First-principles data

crystal & space group & functional & magnetic moment per atom [Bohr magnetons per atom] \\
\hline
ZnMnIn$_2$F$_6$ & Fm$\bar{3}$m, No. 225 & PBEsol+U & 0.50 \\
CdNiRhO4 & Imma & r2SCAN+U & 0.14 \\
AlFeMnMo & P4mm, No. 99 & r²SCAN & 0.00 \\
AuSn2SiAs3 & P-1 & r2SCAN+rVV10 & 0.00 \\
Ba$_4$CaH$_4$(CN$_2$)$_3$ & P4/mbm, No. 127 & r²SCAN & 0.00 \\
Fe$_3$V$_2$Si & P6$_3$/mmc, No. 194 & r²SCAN & 0.00 \\
Cr$_3$SeI$_4$Cl$_3$ & P3m1, No. 156 & r2SCAN+U+rVV10 & 0.82 \\
TaNpBa$_2$O$_6$ & C2/m, No. 12 & r²SCAN & 0.00 \\